Q: What does HSE06 give for LiMnIO6 (P312)?
A: The calculated minimum direct band gap is 4.18 eV and the calculated band gap including spin-orbit coupling is 3.95 eV.